Within DFT-PBEsol, AlPt2TiLa (I-4m2, No. 119) is found to have a lowest optical-branch frequency at the BZ center (negative for an imaginary mode) of 90.81 1/cm, an ab-plane electron-phonon resistivity at 300 K of 56.55 μΩ·cm, a c-axis resistivity due to electron-phonon scattering at 300 K of 226.0 μΩ·cm, an EPC constant λ of 0.543 and an electron mean free path (EMFP) at 300 K of 2.394 nm.
Within DFT-PBEsol, SiSn (P-6m2) is found to have a lowest optical-branch frequency at the BZ center (negative for an imaginary mode) of 43.26 1/cm, an orientation-averaged phonon thermal conductivity at 300 K of 49.59 W/m-K, a lattice thermal conductivity perpendicular to the c axis at 300 K of 55.10 W/m-K, a c-axis lattice thermal conductivity at 300 K of 38.56 W/m-K and an average κL at 300 K (isotopically pure) of 56.90 W/m-K.
PtHfS4 (P-3m1, No. 164) ((0001) biaxial strain, ε = +1%) was studied in r2SCAN+D3(BJ), where its lowest optical-branch frequency at the BZ center (negative for an imaginary mode) equals 27.27 1/cm.
ordered HfPtSe3.5Te0.5 (P3m1, No. 156) was studied in r2SCAN+rVV10, where its lowest optical-branch frequency at the BZ center (negative for an imaginary mode) equals 16.16 1/cm.
Within DFT-PBEsol, Ga2InP2As (I-4m2, No. 119) is found to have a lowest optical-branch frequency at the BZ center (negative for an imaginary mode) of 69.79 1/cm.
ordered Cd0.5Hg0.5S0.5Te0.5 (Pmm2, No. 25) was studied in PET-MAD-S 1.6 (machine-learned potential), where its lowest optical-branch frequency at the BZ center (negative for an imaginary mode) equals 15.63 1/cm.
Within hybrid DFT (HSE06), YBa (Cmmm, No. 65) is found to have a lowest optical-branch frequency at the BZ center (negative for an imaginary mode) of 18.70 1/cm.
Cd2Be2SSe3 (P3m1) was studied in SevenNet-0 (machine-learned potential), where its lowest optical-branch frequency at the BZ center (negative for an imaginary mode) equals 28.86 1/cm.
Within DFT (r2SCAN), SnCu5 (R32, No. 155) is found to have a lowest optical-branch frequency at the BZ center (negative for an imaginary mode) of 78.76 1/cm.
ordered Sc0.5Ga0.25Al0.25N (P4/mmm, No. 123) was studied in DFT-PBEsol, where its lowest optical-branch frequency at the BZ center (negative for an imaginary mode) equals 115.3 1/cm.
Within DFT (r2SCAN), PbSrNa2Br6 (R3, No. 146) is found to have a lowest optical-branch frequency at the BZ center (negative for an imaginary mode) of 44.31 1/cm, an orientationally averaged electronic relative permittivity εr,∞ of 3.219, an orientationally averaged refractive index in the long-wavelength limit of 1.794 and a birefringence (ne − no) of -0.008.
AlKGeO4 (I-4, No. 82) was studied in SevenNet-0+D3(BJ) (machine-learned potential), where its lowest optical-branch frequency at the BZ center (negative for an imaginary mode) equals 101.9 1/cm.
Within DFT (r2SCAN), CsI2 (C2/m, No. 12) is found to have a lowest optical-branch frequency at the BZ center (negative for an imaginary mode) of 14.28 1/cm.
NiPtFe (I4mm, No. 107) ((110) biaxial strain, ε = +0.8%) was studied in PET-OMat-S (machine-learned potential), where its lowest optical-branch frequency at the BZ center (negative for an imaginary mode) equals 118.9 1/cm.
Pb2AlYMg (P3m1, No. 156) was studied in DFT (r2SCAN), where its lowest optical-branch frequency at the BZ center (negative for an imaginary mode) equals 59.04 1/cm.
ZnNaCs2F6 (Fm-3m, No. 225) was studied in DFT-PBEsol, where its lowest optical-branch frequency at the BZ center (negative for an imaginary mode) equals 76.04 1/cm.
ordered BeZn1.5Cd0.5SeTe2 (C2, No. 5) (under uniaxial strain of -1% in the [100] direction) was studied in DFT (r2SCAN), where its lowest optical-branch frequency at the BZ center (negative for an imaginary mode) equals 46.19 1/cm.
Within hybrid DFT (HSE06), B20 RuSi (+3% strain along [001], no Poisson relaxation) is found to have a lowest optical-branch frequency at the BZ center (negative for an imaginary mode) of 173.0 1/cm.
Within DFT (r2SCAN), Hg5S4Se (Imm2) is found to have a lowest optical-branch frequency at the BZ center (negative for an imaginary mode) of 16.61 1/cm.
Within DFT-PBEsol, LiBrF4 (I-4, No. 82) is found to have a lowest optical-branch frequency at the BZ center (negative for an imaginary mode) of 100.3 1/cm, an orientationally averaged electronic relative permittivity εr,∞ of 2.244, an orientationally averaged refractive index in the long-wavelength limit of 1.498 and a birefringence (ne − no) of -0.259.
Within DFT (r2SCAN), In2Zr2Sc4ON (I4/mmm, No. 139) is found to have a lowest optical-branch frequency at the BZ center (negative for an imaginary mode) of 89.79 1/cm.
GaVTa (Imma, No. 74) was studied in hybrid DFT (HSE06), where its lowest optical-branch frequency at the BZ center (negative for an imaginary mode) equals 113.9 1/cm.
Within DFT-PBEsol, ordered Ge0.5Si0.5HfSb (P-4m2, No. 115) is found to have a lowest optical-branch frequency at the BZ center (negative for an imaginary mode) of 94.33 1/cm, an ab-plane electron-phonon resistivity at 300 K of 14.61 μΩ·cm, a c-axis resistivity due to electron-phonon scattering at 300 K of 48.69 μΩ·cm, an EPC constant λ of 0.317 and an electron mean free path (EMFP) at 300 K of 10.10 nm.
TiCu3LiS4 (P-43m, No. 215) was studied in rev-vdW-DF2, where its lowest optical-branch frequency at the BZ center (negative for an imaginary mode) equals 101.2 1/cm.